Computed values

(0001)-oriented Ca1 Ir2 O6 surface in P-31m, outermost layer half a layer of Ca, subsurface 3 O | DFT (r2SCAN) | displacement of surface calcium atoms away from the middle of the slab: -1.36 Å
(2 0 1)-oriented ordered Bi2Te2.5Se0.5 surface in C2/m, outermost layer half a layer of Se, subsurface Te | r2SCAN+rVV10 | displacement of surface selenium atoms away from the middle of the slab: -0.23 Å
zinkosite (zinc sulfate), (1 1 0) surface, outermost layer O, subsurface O and O | DFT (r2SCAN) | displacement of surface oxygen atoms away from the middle of the slab: 0.01 Å
(1 1 0)-oriented Ca1 Ga2 N2 Sr1 surface in P4mm, outermost layer Ca1 Ga2 N2 Sr1, subsurface Ca1 Ga2 N2 Sr1 | DFT (r2SCAN) | displacement of surface strontium atoms away from the middle of the slab: 0.15 Å | displacement of surface calcium atoms away from the middle of the slab: -0.20 Å
(2 1 0)-oriented B1 lead selenide surface, outermost layer half a layer of PbSe, subsurface PbSe | r2SCAN+rVV10 | displacement of surface selenium atoms away from the middle of the slab: -0.14 Å | displacement of surface lead atoms away from the middle of the slab: -0.19 Å
(01-12)-oriented calcite-type gallium borate surface, outermost layer half a layer of BO, subsurface O | DFT (r2SCAN) | displacement of surface boron atoms away from the middle of the slab: -0.56 Å | displacement of surface oxygen atoms away from the middle of the slab: -0.16 Å
(1 0 1)-oriented Cd1 Cl3 H3 O1 surface in Pnma, outermost layer Cl, subsurface 2 Cl | r2SCAN+rVV10 | displacement of surface chlorine atoms away from the middle of the slab: 0.50 Å
(1 0 0)-oriented Mn1 Pt1 Sb1 surface in F-43m, outermost layer half a layer of Pt, subsurface MnSb | DFT (r2SCAN) | displacement of surface platinum atoms away from the middle of the slab: -0.45 Å
NaAuS4O14 in P21/c, (010) surface, ending in O over O, S and 2 O | DFT (r2SCAN) | displacement of surface oxygen atoms away from the middle of the slab: 0.12 Å
(2 0 -1)-oriented iridium ditelluride surface in C2/m, outermost layer Te, subsurface Te and Ir | DFT (r2SCAN) | displacement of surface tellurium atoms away from the middle of the slab: -0.19 Å
(0 0 1)-oriented Ga1 I4 Tl1 surface in P2_1/c, outermost layer I, subsurface I | r2SCAN+rVV10 | displacement of surface iodine atoms away from the middle of the slab: -0.04 Å
(0 0 1)-oriented Ir1 Nb2 Ta1 surface in P4_2/mmc, outermost layer half a layer of Ta, subsurface Nb2Ir | DFT (r2SCAN) | displacement of surface tantalum atoms away from the middle of the slab: -0.17 Å